Computed values

the calcium ruthenium oxide CaRu₂O₆ (space group P3̄1m) was studied in HSE06, where its ΔEf equals -1.3 eV/atom.
The (0001) face of Pb₂O₃ (lead sesquioxide) (space group R3̄) (top layer Pb, then 3 O) was studied in r2SCAN, where its γ_surf equals 0.1 J m-2.